Computed values

Q: What does r2SCAN give for LaCuH4 (P2_1/m)?
A: The colour CIELAB (L*) is 68, the colour CIELAB (a*) is 0.00, the colour CIELAB (b*) is 11 and the colour CIELAB (C*) is 11.

Task: estimate the r2SCAN result for Mg4RhIrSi2 (P-6m2).
Answer: colour CIELAB (L*) 77, colour CIELAB (a*) -2, colour CIELAB (b*) -3 and colour CIELAB (C*) 4

Q: What does r2SCAN+rVV10 give for Sn3AsSCl (P2_1/m)?
A: The colour CIELAB (L*) is 76, the colour CIELAB (a*) is -1, the colour CIELAB (b*) is 1 and the colour CIELAB (C*) is 1.

Q: What does r2SCAN give for In (I4/mmm)?
A: The colour CIELAB (L*) is 96, the colour CIELAB (a*) is 1, the colour CIELAB (b*) is -1 and the colour CIELAB (C*) is 1.

Q: What does r2SCAN give for CaNi4Si2 (I4/mcm)?
A: The colour CIELAB (L*) is 72, the colour CIELAB (a*) is 10, the colour CIELAB (b*) is 8 and the colour CIELAB (C*) is 13.

Task: estimate the r2SCAN result for Fe3Sn (Pmmn).
Answer: colour CIELAB (L*) 76, colour CIELAB (a*) 2, colour CIELAB (b*) 1 and colour CIELAB (C*) 2

Task: estimate the r2SCAN result for Mg3Pt2Zn (Cmmm).
Answer: colour CIELAB (L*) 90, colour CIELAB (a*) 2, colour CIELAB (b*) 5 and colour CIELAB (C*) 5

Task: estimate the r2SCAN result for Sc3AlSi2 (Immm).
Answer: colour CIELAB (L*) 72, colour CIELAB (a*) 5, colour CIELAB (b*) 0.00 and colour CIELAB (C*) 5

Task: estimate the r2SCAN result for Ag12In3Sn (P4/mmm).
Answer: colour CIELAB (L*) 92, colour CIELAB (a*) 0.00, colour CIELAB (b*) 13 and colour CIELAB (C*) 13

Task: estimate the r2SCAN result for Sr2Ru2O7 (Fd-3m).
Answer: colour CIELAB (L*) 64, colour CIELAB (a*) 4, colour CIELAB (b*) 6 and colour CIELAB (C*) 7

Task: estimate the r2SCAN+rVV10 result for La2Au2Sb (P4/mbm).
Answer: colour CIELAB (L*) 76, colour CIELAB (a*) 7, colour CIELAB (b*) 2 and colour CIELAB (C*) 7

Q: What does r2SCAN give for NiRuGaAl (Pmmm)?
A: The colour CIELAB (L*) is 77, the colour CIELAB (a*) is 0.00, the colour CIELAB (b*) is 7 and the colour CIELAB (C*) is 8.

Q: What does r2SCAN give for K5(CN2)3 (Im-3m)?
A: The colour CIELAB (L*) is 29, the colour CIELAB (a*) is -1, the colour CIELAB (b*) is -4 and the colour CIELAB (C*) is 4.

Q: What does r2SCAN give for YNb4N6 (Cmcm)?
A: The colour CIELAB (L*) is 77, the colour CIELAB (a*) is 4, the colour CIELAB (b*) is 22 and the colour CIELAB (C*) is 22.

Q: What does r2SCAN give for ordered Sr0.5Ca0.5Pd2Sn (P-6m2)?
A: The colour CIELAB (L*) is 74, the colour CIELAB (a*) is 1, the colour CIELAB (b*) is 15 and the colour CIELAB (C*) is 15.

Task: estimate the r2SCAN result for IrPdB (Fdd2).
Answer: colour CIELAB (L*) 76, colour CIELAB (a*) 1, colour CIELAB (b*) 1 and colour CIELAB (C*) 1

Q: What does r2SCAN give for Sc6AlSn2 (P-62m)?
A: The colour CIELAB (L*) is 75, the colour CIELAB (a*) is 4, the colour CIELAB (b*) is 4 and the colour CIELAB (C*) is 6.

Q: What does r2SCAN give for Ti3Si (Pm-3m)?
A: The colour CIELAB (L*) is 79, the colour CIELAB (a*) is -5, the colour CIELAB (b*) is 1 and the colour CIELAB (C*) is 5.

Q: What does r2SCAN+rVV10 give for Ba12In3O4 (Im-3)?
A: The colour CIELAB (L*) is 68, the colour CIELAB (a*) is -1, the colour CIELAB (b*) is 0.00 and the colour CIELAB (C*) is 1.

Task: estimate the r2SCAN result for Sr2Pd4GaSb3 (P-4m2).
Answer: colour CIELAB (L*) 80, colour CIELAB (a*) -8, colour CIELAB (b*) 29 and colour CIELAB (C*) 30